formula; symmetry; theory; result
tetragonal NiCrSbO6; P42nm, tetragonal; r²SCAN+U; "distance between the nearest chromium and oxygen atoms 1.85 Å; distance between the nearest antimony and oxygen atoms 1.95 Å; distance between the nearest nickel and oxygen atoms 1.98 Å"
orthorhombic YNiGa3Al; Cmcm, orthorhombic; r2SCAN meta-GGA; "principal component of the electric field gradient at the yttrium site 3.74 ×10²¹ V/m²; Y-site field-gradient asymmetry parameter 0.17; principal component of the electric field gradient at the nickel site -2.35 ×10²¹ V/m²; Ni-site field-gradient asymmetry parameter 0.09; Ni quadrupolar coupling constant C_Q (absolute value) 9.21 MHz; highest Ni NQR frequency 4.61 MHz"
Sr2TaIr4Ge3; P-4m2; r2SCAN meta-GGA; "elastic tensor component C11 190 GPa; elastic tensor component C12 117 GPa; elastic tensor component C13 94.9 GPa; elastic tensor component C33 180 GPa; elastic tensor component C44 64.2 GPa; elastic tensor component C66 72.8 GPa"
monoclinic Cu2ZnSnSe3S; Cm, monoclinic; r2SCAN meta-GGA; "elastic tensor component C11 110 GPa; elastic tensor component C12 33.2 GPa; elastic tensor component C13 55.7 GPa; elastic tensor component C22 115 GPa; elastic tensor component C23 55.5 GPa; elastic tensor component C33 90.6 GPa"